First-principles data

At the SG4 level, Y₃AlO in Pm3̄m shows a ν (Hill average) of 0.242, a longitudinal wave velocity of the polycrystalline aggregate of 5.731 km/s, a transverse elastic wave velocity in the polycrystal of 3.342 km/s and a θD^el of 403.4 K.
According to r²SCAN, Mn₇Fe in Fm3̄m has a ν (Hill average) of 0.277, a longitudinal wave velocity of the polycrystalline aggregate of 7.541 km/s, a transverse elastic wave velocity in the polycrystal of 4.189 km/s and a θD^el of 635.4 K.
At the GGA-PBEsol level, FeRu3 in C2/m (remark: not the ground state) shows a ν (Hill average) of 0.218, a longitudinal wave velocity of the polycrystalline aggregate of 6.509 km/s, a transverse elastic wave velocity in the polycrystal of 3.910 km/s and a θD^el of 551.4 K.
According to GGA-PBEsol, K₂NbSbO₆ in Fm3̄m has a ν (Hill average) of 0.226, a longitudinal wave velocity of the polycrystalline aggregate of 8.134 km/s, a transverse elastic wave velocity in the polycrystal of 4.838 km/s and a θD^el of 685.5 K.
At the GGA-PBEsol level, Hf4Se in Pm-3m shows a ν (Hill average) of 0.293, a longitudinal wave velocity of the polycrystalline aggregate of 4.222 km/s, a transverse elastic wave velocity in the polycrystal of 2.282 km/s and a θD^el of 266.3 K.
According to GGA-PBEsol, SrO in P6₃/mmc (remark: doubtful) has a ν (Hill average) of 0.347 and a longitudinal wave velocity of the polycrystalline aggregate of 5.063 km/s. When SrO (cubic, Fm-3m) is measured, the Poisson's ratio is 0.21 (293 K, polycrystal average from single-crystal data). When SrO (rock salt, Fm-3m) is measured, the longitudinal speed of sound is 5.77 km/s (polycrystal).
At the GGA-PBEsol level, Ti3PtN in Pm-3m shows a ν (Hill average) of 0.300, a longitudinal wave velocity of the polycrystalline aggregate of 6.346 km/s, a transverse elastic wave velocity in the polycrystal of 3.390 km/s and a θD^el of 475.6 K.
At the B3LYP level, AgTaO₃ in Pm3̄m shows a ν (Hill average) of 0.296, a longitudinal wave velocity of the polycrystalline aggregate of 6.290 km/s, a transverse elastic wave velocity in the polycrystal of 3.387 km/s and a θD^el of 482.4 K.
At the GGA-PBEsol level, Ir₂RhPt in Pmm2 shows a ν (Hill average) of 0.267, a longitudinal wave velocity of the polycrystalline aggregate of 5.415 km/s, a transverse elastic wave velocity in the polycrystal of 3.054 km/s and a θD^el of 418.3 K.
At the GGA-PBEsol level, Ba₂TiMoO₆ in Fm3̄m shows a ν (Hill average) of 0.257, a longitudinal wave velocity of the polycrystalline aggregate of 7.008 km/s, a transverse elastic wave velocity in the polycrystal of 4.009 km/s and a θD^el of 568.0 K.